DFT results

Ca2PdPt3Sn4 (#115) / r²SCAN / cell volume 223.4 Å³ / number of formula units Z 1 / volume per atom 22.34 Å³
Pd5PtGa2 (#139) / MACE-MPA-0 (machine-learned potential) / unit-cell volume (Z = 2) 245.2 Å³ / volume per atom 15.32 Å³
Y2SiO5 (P21/c) / r²SCAN / unit cell volume (32 atoms) 399.7 Å³ / volume per atom 12.49 Å³
HfRh2Zn (#225) / LDA / volume of the unit cell (16 atoms) 232.1 Å³